Calculated properties

compound & symmetry & theory & result \\
\hline
LaCu6Si2 & P4/mmm & r²SCAN & energy above hull 47 meV/atom; cohesive energy 4.37 eV/atom; states at Fermi level 0.37 per eV per atom; unenhanced Sommerfeld coefficient 7.74 mJ/(mol K²); density 7.28 g/cm³ \\
CoTi(PO4)2 & P-1, No. 2 & r2SCAN+U & vibrational entropy (50 K) 8 J/(mol K); vibrational entropy (100 K) 40 J/(mol K); vibrational entropy (200 K) 115 J/(mol K); vibrational entropy (298 K) 184 J/(mol K); vibrational entropy (600 K) 343 J/(mol K); vibrational entropy (1000 K) 482 J/(mol K) \\
Bi2GeS4 & Pnma, No. 62 & r2SCAN+rVV10 & isochoric heat capacity (50 K) 64.4 J/(mol K); isochoric heat capacity (100 K) 116.2 J/(mol K); isochoric heat capacity (200 K) 154.7 J/(mol K); isochoric heat capacity (298 K) 165.2 J/(mol K); isochoric heat capacity (600 K) 172.2 J/(mol K); isochoric heat capacity (1000 K) 173.6 J/(mol K) \\
Ti4N & Cmmm, No. 65 & PBEsol+DMFT at 600 K with a fixed double counting & magnetic ions' share of the states at the poorer edge of the gap by DMFT, taken as 0 if there is no gap or a wide band sets it 0.00 %; electronic heat capacity coefficient by DMFT 8.40 mJ/(mol K²) \\